DFT results

Cs2KHfOF5 (I4mm, no. 107); r²SCAN; hole effective mass in the ab plane: 3.1 m0
Sr4AsI5 (C2/m, no. 12); r2SCAN+rVV10; m_h* (∥ b): 0.45 m0; effective hole mass along the crystallographic c axis: 3.5 m0; m_h* normal to the bc plane: 50 m0
β-Pb3V2O8; r²SCAN; hole effective mass m_h* at 3° from [001]: 2.6 m0; m_h* (∥ b): 5.1 m0; hole eff. mass (3° from bc-plane normal): 7.5 m0
C20H18OS (P21); r2SCAN+rVV10; hole effective mass m_h* at 12° from [001]: 7.1 m0; m_h* (∥ b): 7.7 m0; hole eff. mass (12° from bc-plane normal): 15 m0